{"formula": "Sc4C3", "sg": "I-43d", "xc": "PET-OMat-S (machine-learned potential)", "cell volume V [Å³]": 378.9, "number of formula units Z": 4}
{"formula": "zircon-type lutetium vanadate", "xc": "r²SCAN", "unit-cell volume [Å³]": 308.2, "number of atoms in the cell": 24}
{"formula": "In2O2ClBr", "sg": "Pmm2", "xc": "rVV10", "cell volume [Å³]": 125.8, "number of formula units Z": 1}
{"formula": "Co3Ge2Si", "sg": "P-62m", "xc": "r²SCAN", "unit cell volume (6 atoms) [Å³]": 78.90}
{"formula": "Li3Co2Ga3", "sg": "P-62m", "xc": "r²SCAN", "volume of the conventional unit cell [Å³]": 108.3, "number of atoms in the cell": 8}
{"formula": "Ba3SrPo4", "sg": "Pm-3m", "xc": "GGA-PBEsol", "conventional cell volume [Å³]": 344.0, "number of formula units Z": 1}
{"formula": "Sr2FeNbO6", "sg": "P4/mmm", "xc": "GGA-PBE", "unit-cell volume [Å³]": 127.9, "number of atoms in the cell": 10}
{"formula": "PdInSn", "sg": "F-43m", "xc": "r²SCAN", "volume of the conventional unit cell (Z = 4) [Å³]": 265.2}
{"formula": "FeCo4Pd", "sg": "P6/mmm", "xc": "GGA-PBEsol", "volume of the unit cell [Å³]": 68.63, "number of formula units Z": 1}
{"formula": "Co2PtSi6", "sg": "P-3m1", "xc": "MACE-MPA-0 (machine-learned potential)", "unit cell volume (Z = 1) [Å³]": 126.5}
{"formula": "Ga7Se10", "sg": "I-4", "xc": "r2SCAN+rVV10", "unit cell volume (68 atoms) [Å³]": 1696}
{"formula": "Sr2ZnN2", "sg": "I4/mmm", "xc": "GGA-PBE", "unit-cell volume [Å³]": 194.2, "number of atoms in the cell": 10}
{"formula": "BaScAuTe3", "sg": "Cmcm", "xc": "GGA-PBEsol", "cell volume [Å³]": 697.7, "number of atoms in the cell": 24}
{"formula": "Be2FeRuSi2", "sg": "Amm2", "xc": "SevenNet-0 (machine-learned potential)", "volume of the unit cell (12 atoms) [Å³]": 129.4, "volume per atom [Å³]": 10.78}
{"formula": "La2Zn6Ge3", "sg": "P-62m", "xc": "r²SCAN", "volume of the unit cell [Å³]": 210.9, "number of atoms in the cell": 11}
{"formula": "CuAl3O6", "sg": "R3", "xc": "r2SCAN+U", "unit-cell volume (hexagonal axes) [Å³]": 262.5, "number of formula units Z": 3}